Formula; Symmetry; Theory; Result
BaGa3Sn; I4mm; DFT (r2SCAN); "NN Ga–Ga separation 2.66 angstrom; nearest-neighbour Ga–Sn distance 2.76 angstrom; nearest-neighbour Ba–Ga distance 3.53 angstrom"
La₁₂Rh₆Sn; Im-3, No. 204; DFT (r2SCAN); "nearest-neighbour La–Rh distance 2.69 angstrom; nearest-neighbour La–Sn distance 3.74 angstrom"
C₂H₂₄Co₂N₂₂O₈; P-1, No. 2; r²SCAN+rVV10; "nearest-neighbour N–H distance 1.02 angstrom; nearest-neighbour O–N distance 1.24 angstrom; NN N–N separation 1.26 angstrom; nearest-neighbour C–N distance 1.34 angstrom; nearest-neighbour Co–N distance 1.92 angstrom"
Rb₄I₂BrCl; P2/m, No. 10; r²SCAN+rVV10; "nearest-neighbour Rb–Cl distance 3.36 angstrom; nearest-neighbour Rb–Br distance 3.42 angstrom; nearest-neighbour Rb–I distance 3.59 angstrom"